Calculated properties

* RbTlTaSBr5 in Imm2: GGA-PBEsol volume of the unit cell (Z = 2) 543.7 Å³
* Nb10MnRe in I4/mmm, #139: HSE03 volume of the unit cell (24 atoms) 406.9 Å³
* ScAgSe2 in P-421m, #113: GGA-PBEsol volume of the unit cell 167.3 Å³, number of atoms in the cell 8, volume per atom 20.91 Å³
* Y3Rh in Pnma, #62: r²SCAN volume of the unit cell (16 atoms) 436.3 Å³
* cadmium phosphite in R-3, #148: r²SCAN volume of the unit cell (hexagonal axes) 1339 Å³, number of formula units Z 18
* Cd3STeSe in Cm, #8: HISS volume of the unit cell (24 atoms) 702.0 Å³
* NaCuO in I4/mmm, #139: MACE-MPA-0 (machine-learned potential) volume of the unit cell (24 atoms) 378.2 Å³, volume per atom 15.76 Å³
* B2 TiRh in Pm-3m, #221: PET-OMAD-S (machine-learned potential) volume of the unit cell 28.86 Å³, number of atoms in the cell 2
* o-lithium borohydride: AM05 volume of the unit cell 213.6 Å³, number of atoms in the cell 24, volume per atom 8.900 Å³
* magnesium titanate in R-3c, #167: GGA-PBEsol volume of the unit cell (hexagonal axes) 306.7 Å³, number of formula units Z 6, volume per atom 10.22 Å³
* In2GaAs3 in P3m1: GGA-PBEsol volume of the unit cell (Z = 1) 158.4 Å³, volume per atom 26.40 Å³
* Hf3HF11 in P1, #1: r²SCAN volume of the unit cell (30 atoms) 358.2 Å³, volume per atom 11.94 Å³
* bismuth oxyselenide in I4/mmm, #139: B3LYP volume of the unit cell 194.3 Å³, number of formula units Z 2
* SiZrGe2O8 in Pmm2, #25: PBE+D3(BJ) volume of the unit cell 131.3 Å³, number of atoms in the cell 12
* SiSeSF5 in Cm: DFT-LDA volume of the unit cell (16 atoms) 225.7 Å³
* CdSnCu2Se4 in C2, #5: PBE+D3(BJ) volume of the unit cell 322.0 Å³, number of atoms in the cell 16
* HfZrP2 in P-6m2: r²SCAN volume of the unit cell (8 atoms) 146.6 Å³
* LaAl6 in Pm-3m, #221: WC volume of the unit cell 219.7 Å³, number of formula units Z 1
* simple cubic silicon: GGA-PBE volume of the unit cell (1 atom) 16.25 Å³
* MgSiSb2 in Pna21, #33: DFT-LDA volume of the unit cell 469.4 Å³, number of atoms in the cell 16
* Nb2CSi in P-6m2, #187: PET-OMAD-S (machine-learned potential) volume of the unit cell (4 atoms) 54.30 Å³
* Pt2BiN3 in P21: PET-MAD-S 1.6 (machine-learned potential) volume of the unit cell (Z = 2) 187.3 Å³
* EuZrP2 in R-3m, #166: r²SCAN volume of the unit cell (hexagonal axes) 260.3 Å³, number of formula units Z 3
* ScAg2GaS4 in P1, #1: PET-MAD-S 1.6 (machine-learned potential) volume of the unit cell 547.5 Å³, number of atoms in the cell 24